## molybdenite (MoS₂) [No. 194], nearest-neighbor W_Mo–Cl_S pair
HSE06 results
remark: shallow levels aren't counted
most positive stable net charge: 1 e
minimum stable defect charge q: 0 e

## EuGe2-type CaSi₂, CB electrons
r2SCAN + SOC results
remark: The undoped crystal's own electrons and holes change the coefficient by 10 μV/K or more up to 10²¹ per cm³ at 300 K, up to 10²¹ at 600 K and up to 10²¹ at 900 K, and the second set's often at heavier doping and lower temperature too. Those values hang on the overlap, and on giving electrons and holes the same relaxation time. r2SCAN can close a real gap
thermoelectric power (TEP) at 900 K with doping of 1e+18 per cubic centimetre: -31 uV/K
thermoelectric power (TEP) at 900 K with doping of 1e+19 per cubic centimetre: -31 uV/K
thermoelectric power (TEP) at 900 K with doping of 1e+20 per cubic centimetre: -32 uV/K
thermoelectric power (TEP) at 900 K with doping of 1e+21 per cubic centimetre: -34 uV/K

## TiVTaS₆ [No. 156]
BEEF-vdW results
remark: doubtful: it relaxed to a cell whose proportions differ from the given one's by over 8%
magnetic moment: 0.11 μB/atom

## rock salt-type TiC(110)/Re(0001) interface
r2SCAN+rVV10 results
equilibrium interface separation deq: 1.41 Å

## Au2InAlSe4 [I-4]
r2SCAN+rVV10 results
indium electric field gradient (Vzz): -1.94 ×10²¹ V/m²
EFG asymmetry (In): 0.00
magnitude of CQ(In): 36.2 MHz
highest ν_NQR(In): 6.04 MHz
aluminum electric field gradient (Vzz): -0.02 ×10²¹ V/m²
selenium electric field gradient (Vzz): 8.13 ×10²¹ V/m²

## alpha-W₂C [No. 164]
PET-MAD-S 1.6 (machine-learned potential) results
lowest ω_opt(Γ) (< 0 if imaginary): 122.5 1/cm

## Ag2ZnSiTe4 [I-4]
r2SCAN+rVV10 results
phonon cutoff frequency: 355 1/cm
frequency of the highest longitudinal optical (LO) mode at the Γ point: 347 1/cm
average phonon frequency: 132 1/cm
Debye temperature from the mean phonon frequency: 253 K
width of the largest phonon bandgap: 147 1/cm
vibrational zero-point energy: 24.6 meV per atom

## PtGe2 [Pnnm], Ge 3d5/2 core level
HSE06 results
BE relative to EF: 28.60 eV

## CoReO₄ [No. 12]
HSE06 results
theoretical band gap Eg: 1.89 eV

## Ba₂Sr₆IrPd [No. 225]
r2SCAN results
DOS at EF: 0.66 per eV per atom

## Pd₂CuZn [No. 123]
r2SCAN results
mean imaginary dielectric constant ε₂ due to interband transitions at wavelengths of 800 to 2500 nm: 28

## olivine Fe₂GeS₄, calculated at 600 K
r2SCAN results
lattice thermal conductivity (κl) along [100]: 0.94 W m-1 K-1
lattice contribution to the b-axis thermal conductivity: 1.3 W m-1 K-1
LTC along the c-axis: 1.6 W m-1 K-1

## RbAlSbH [P63mc]
HSE06 results
formation enthalpy: -0.42 eV per atom

## Zn₂InGa₈ [No. 8]
r2SCAN results
DOS at EF: 0.30 per eV per atom

## Ca₂Pd₇GaP₃ [No. 119]
r2SCAN results
remark: metallic, and in good metals electrons carry most of the heat
B/G: 3.67
longitudinal acoustic velocity: 4.84 km s⁻¹
shear wave velocity: 2.16 km s⁻¹
mean sound speed: 2.44 km s⁻¹
θD: 284 K
lower limit of lattice thermal conductivity: 0.78 W m-1 K-1

## Na3P4 [R-3c]
r2SCAN results
energy above the convex hull: 44 meV per atom
E_coh per atom: 2.83 eV per atom
calculated density: 1.95 g/cc

## KGe₃As₃ [No. 62]
HSE06 results
theoretical band gap Eg: 1.51 eV

## Fm3̄m Ag(111) grown on P2/c LuTaO₄(010)
r2SCAN+rVV10 results
remark: this method failed a lab check: work of separation
W_sep: 0.498 J m-2

## CeBiO2Cl2 [P4mm]
r2SCAN+U results
bismuth electric field gradient (Vzz): -10.2 ×10²¹ V/m²
EFG asymmetry (Bi): 0.01
magnitude of CQ(Bi): 104 MHz
highest ν_NQR(Bi): 17.4 MHz
oxygen electric field gradient (Vzz): 5.29 ×10²¹ V/m²
EFG asymmetry (O): 0.85

## BaCaGeS4 [P21/m], -3% uniaxial strain along [100]
PBEsol results
theoretical direct band gap: 2.438 eV

## AuAlTe₂ [No. 122], (110) slab, slab: large
the study of adsorption in HSE06 (starting from r2SCAN+rVV10's structures) results
HSE06 adsorption energy of CO: -0.18 eV

## skutterudite Sn₃Ir₂Se₃, calculated at 600 K
r2SCAN results
heat-carrier mean free path (median): 81 nm
median velocity of the phonons responsible for heat conduction: 2.4 km s⁻¹
median lifetime of heat-carrying phonons: 32 ps

## Ag₂CdSiS₄ [No. 31]
r2SCAN results
equilibrium volume at 300 K: 22.45 Å³ per atom
density at 300 K: 4.48 g/cc
B_static: 60 GPa

## CeTaO₄ [No. 88]
r2SCAN+U results
m*_DOS (electrons): 20 m_e
effective DOS Nc (T = 300 K): 2.3e+21 per cm³
separation between the lowest conduction band and the next one of the same spin: 0.00 eV
separation between Ec↑ and Ec↓: 0.37 eV
hole effective mass mh*: 23 m_e
hole DOS effective mass: 9.2 m_e

## NaLuSb2O6 [R3]
PBEsol results
lowest ω_opt(Γ) (< 0 if imaginary): 101.2 1/cm
average high-frequency dielectric constant: 5.297
orientationally averaged refractive index in the long-wavelength limit: 2.301

## NaLiS [No. 129]
r2SCAN results
average QTAIM atomic volume of Na: 9.7 Å^3
average QTAIM atomic volume of Li: 3.4 Å^3
average QTAIM atomic volume of S: 39.1 Å^3

## Si₂GeSn [No. 8], -0.5% [010] uniaxial strain
LDA results
theoretical band gap Eg: 0.00 eV

## Fe2CoAl [Immm]
r2SCAN results
largest site-resolved magnetic moment: 2.70 μ_B
saturation magnetization: 1.58 T
modulus of the electron spin polarization P(EF): 40 %
energy of the lowest non-ferromagnetic order relative to the ferromagnetic state: 97 meV per magnetic atom

## Cu2CdSiS4 [I-42m]
r2SCAN, of the electrons alone, at long wavelengths results
n_max − n_min: 0.002
refractive index n: 2.607

## Sn0.619W0.381S2 [P-3m1], random alloy
HSE06 results
theoretical band gap Eg: 0.50 eV

## CuGaSiSe₄ [No. 82]
r2SCAN results
F_vib(50 K): 33 meV per atom
F_vib(100 K): 29 meV per atom
F_vib(200 K): 9 meV per atom
F_vib(298 K): -22 meV per atom
F_vib(600 K): -157 meV per atom
F_vib(1000 K): -396 meV per atom

## CoFeSc2GaO7 [Pmma]
r2SCAN+U results
largest site-resolved magnetic moment: 3.79 μ_B
energy of the lowest non-ferromagnetic order relative to the ferromagnetic state: -125 meV per magnetic atom